First-principles data

Calculations on hexagonal Sm₃WO₆(BO₃) (P6₃, no. 173) with DFT-r2SCAN yield a field gradient Vzz (W) of -26.8 ×10²¹ V/m², a field gradient's asymmetry (W) of 0.00, a field gradient Vzz (B) of 2.73 ×10²¹ V/m², a field gradient's asymmetry (B) of 0.00, a quadrupole coupling size (B) of 2.68 MHz and a highest NQR line (B) of 1.34 MHz.

With DFT-r2SCAN, we obtain for TlBi2O4Cl (P4/mmm) a field gradient Vzz (Cl) of 0.60 ×10²¹ V/m², a field gradient's asymmetry (Cl) of 0.00, a quadrupole coupling size (Cl) of 1.19 MHz, a highest NQR line (Cl) of 0.596 MHz, a field gradient Vzz (O) of -3.44 ×10²¹ V/m² and a field gradient's asymmetry (O) of 0.77.

Calculations on tetragonal CaRh₂Zn₂B (P4/mmm, no. 123) with DFT-r2SCAN yield a field gradient Vzz (Ca) of -1.87 ×10²¹ V/m², a field gradient's asymmetry (Ca) of 0.00, a quadrupole coupling size (Ca) of 1.84 MHz, a highest NQR line (Ca) of 0.395 MHz, a field gradient Vzz (Rh) of -3.94 ×10²¹ V/m² and a field gradient's asymmetry (Rh) of 0.96.

With DFT-r2SCAN, we obtain for orthorhombic Y₂InPb₃ (Cmmm, no. 65) a field gradient Vzz (Y) of 1.62 ×10²¹ V/m², a field gradient's asymmetry (Y) of 0.36, a field gradient Vzz (In) of 11.0 ×10²¹ V/m², a field gradient's asymmetry (In) of 0.21, a quadrupole coupling size (In) of 206 MHz and a highest NQR line (In) of 34.2 MHz.

With DFT-r2SCAN, we obtain for tetragonal Sc₃Ag₂Al (P4/mmm, no. 123) a field gradient Vzz (Ag) of -0.14 ×10²¹ V/m², a field gradient's asymmetry (Ag) of 0.00, a field gradient Vzz (Al) of -0.86 ×10²¹ V/m², a field gradient's asymmetry (Al) of 0.00, a quadrupole coupling size (Al) of 3.05 MHz and a highest NQR line (Al) of 0.914 MHz.

With DFT-r2SCAN, we obtain for tetragonal Ti₃FePd₁₂ (P4/mmm, no. 123) a field gradient Vzz (Fe) of -0.22 ×10²¹ V/m² and a field gradient's asymmetry (Fe) of 0.08.

Calculations on SrCuIn (C2/m) with DFT-r2SCAN yield a field gradient Vzz (Sr) of -2.47 ×10²¹ V/m², a field gradient's asymmetry (Sr) of 0.38, a quadrupole coupling size (Sr) of 18.2 MHz, a highest NQR line (Sr) of 3.00 MHz, a field gradient Vzz (Cu) of 6.04 ×10²¹ V/m² and a field gradient's asymmetry (Cu) of 0.55.

Calculations on orthorhombic Hf₃Ni₂Cu (Cmmm, no. 65) with DFT-r2SCAN yield a field gradient Vzz (Ni) of -0.53 ×10²¹ V/m², a field gradient's asymmetry (Ni) of 0.95, a quadrupole coupling size (Ni) of 2.09 MHz, a highest NQR line (Ni) of 1.19 MHz, a field gradient Vzz (Cu) of -0.88 ×10²¹ V/m² and a field gradient's asymmetry (Cu) of 0.62.